Calculated properties

[HSE06 hybrid DFT] B2PV5 in I4/mcm, neutral H in an interstitial position, 32-atom host supercell: density of states within about 0.4 eV of the Fermi level = 0.261 states/eV per atom
[r2SCAN meta-GGA] CrKS4Sn in Pm, 300 K: lattice thermal conductivity = 3.4 W/(m K), isotopically pure lattice thermal conductivity = 3.4 W/(m K), lattice thermal conductivity in 100 nm grains = 2.3 W/(m K), lattice thermal diffusivity = 2.2 mm²/s, isochoric heat capacity = 1.53 MJ/(m³ K), heat capacity weighted anharmonic linewidth percent of frequency = 2.3